Formula	Space group	Case	Theory	Remark	Result	measured
CaPdIn₆	P4/mmm	-	r²SCAN	-	volume 25 Å^3/atom	-
Al₂SiTe	I-42d	V_Al defect	r2SCAN+rVV10 with HSE06 band edges	-	ZPL position for electron capture by a center of charge +1 0.89 eV; structural relaxation energy after a defect of charge +1 captures an electron 0.62 eV; ⟨ħω⟩ (e⁻ capture, initial q = +1) 9 meV; S (Huang–Rhys, lower bound) for e⁻ capture at q = +1 66.4; classical NMP barrier (e⁻ capture, initial charge state +1) 0.03 eV	-
Rb₂NiF₄	I4/mmm	-	r2SCAN+U	-	TN 69 K; magnetic transition temperature (MFA) 169 K; ΘCW -174 K; width of the magnon spectrum 43 meV; maximum magnon propagation speed 19 km/s	Néel temperature = 91 K
chalcopyrite silver aluminium diselenide	-	holes in the valence band	HSE06 with spin–orbit coupling	-	largest ratio of power factor to scattering time at room temperature with a thermopower of at least 100 μV/K in magnitude 17 ×10¹⁰ W/(m K² s)	-
Cu₂InAlSeS₃	P1	holes in the valence band	HSE06 with spin–orbit coupling	-	Seebeck coefficient at room temperature and a carrier concentration of 1e+18 cm⁻³ 558 μV/K; Seebeck coefficient at room temperature and a carrier concentration of 1e+19 cm⁻³ 364 μV/K; Seebeck coefficient at room temperature and a carrier concentration of 1e+20 cm⁻³ 198 μV/K; Seebeck coefficient at room temperature and a carrier concentration of 1e+21 cm⁻³ 87 μV/K	-
Li₃MnNp₃Se₈	R-3m	237Np Mössbauer spectrum	r²SCAN	-	Np isomer shift relative to NpAl₂ 12 mm/s	-
YPt₇Bi₂P₂	I4/mmm	-	r²SCAN	-	average atomic basin volume of yttrium from Bader analysis 12.1 Å^3; average atomic basin volume of platinum from Bader analysis 20.6 Å^3; average atomic basin volume of bismuth from Bader analysis 24.2 Å^3; average atomic basin volume of phosphorus from Bader analysis 15.0 Å^3	-
Ba₂Ca₂P₂O	I4/mmm	-	HSE	-	calculated smallest direct band-gap energy Eg,dir 1.14 eV	-
CsMg₄Sb₃	P4/mmm	at 2 GPa	GGA-PBEsol	without LO-TO splitting	top zone-centre optical mode 284 cm⁻¹	-
NaLiSc2Hf4S12	C2/m	-	r2SCANh	-	calculated smallest direct band-gap energy Eg,dir 2.80 eV; bandgap calculated with spin–orbit coupling (SOC) 2.23 eV; ρ_calc 4.44 g/cm³; energy relative to competing phases 1 meV atom⁻¹	-
Ca₂AuSi	P2₁/m	-	r²SCAN	-	ε2^inter(0.5 eV) 9.8; ε2^inter(0.75 eV) 12; ε2^inter(1 eV) 19; ε2^inter(1.25 eV) 22; ε2^inter(1.5 eV) 25; ε2^inter(2 eV) 14	-
GdYO₂Te	I4mm	-	r²SCAN	-	principal component of the electric field gradient at the gadolinium site 13.6 ×10²¹ V/m²; (Vxx − Vyy)/Vzz at the Gd site 0.00; absolute value of eQV_zz/h at the gadolinium nucleus 417 MHz; maximum gadolinium nuclear quadrupole resonance (NQR) frequency 209 MHz; principal component of the electric field gradient at the yttrium site 8.28 ×10²¹ V/m²; (Vxx − Vyy)/Vzz at the Y site 0.00	-
AgGaTeS	Cc	-	r2SCAN+rVV10 and r2SCAN	-	electron Fröhlich coupling constant 0.252; electron polaron binding energy 7.4 meV; electron polaron mass 0.13 mₑ; Fröhlich polaron coupling constant for holes 0.429; polaron binding energy for holes 13 meV; effective mass of the hole polaron 0.32 mₑ	-
Tl₂Cu₂ZrTe₄	C222	-	r2SCAN's bands fitted to HSE06's (with spin-orbit coupling)	-	HSE06 band gap of the underlying bands, including spin–orbit coupling 0.82 eV	-
TaAlW₂Mo₂	I4/mmm	-	r2SCAN+D3(BJ)-ATM	-	calculated energy band gap 0.0 eV	-
YRu₂Sb₂	I4/mmm	-	r²SCAN	-	antimony 5p occupation number per atom 3.3; normalized first moment of the occupied Sb 5p projected density of states about EF -4.51 eV	-
LuY₇O₁₂	I2₁2₁2₁	-	r²SCAN	-	closest Lu–O contact distance 2.21 Å; closest Y–O contact distance 2.24 Å	-
MgGa₂GeSb₄	I-4	-	HSE	-	calculated smallest direct band-gap energy Eg,dir 0.24 eV	-
Sr₂YRhO₆	P2₁/c	-	r²SCAN	-	net spin moment 0.2 μ_B/atom	-
Ca2Ru3O8	C2/m	-	r²SCAN	-	stiffness matrix element C44 45.8 GPa; stiffness matrix element C55 50.0 GPa; stiffness matrix element C66 29.7 GPa; stiffness matrix element C15 -1.6 GPa; stiffness matrix element C25 1.8 GPa; stiffness matrix element C35 -6.5 GPa	-
(110) NiAl₄ surface	I4/mmm	slab thickness = 3.9 Å	HISS	doubtful: it includes the strain energy of another functional's geometry	surface energy per unit area 1.5 J/m^2	-
Sr4Rh2ZrO9	P321	-	r²SCAN	-	energy above the hull (EAH) 0.0 meV atom⁻¹; cohesive energy (E_coh) 5.69 eV/atom; ρ_calc 5.94 g/cm³	-
platinum diarsenide (PtAs₂)	Pa-3	-	r2SCAN+D3	-	stiffness matrix element C33 346 GPa; stiffness matrix element C44 83.2 GPa; stiffness matrix element C66 83.2 GPa	-
Ho₂Ru₂O₇	Fd-3m	-	r²SCAN	-	stiffness matrix element C11 352 GPa; stiffness matrix element C12 146 GPa; stiffness matrix element C44 96.4 GPa	-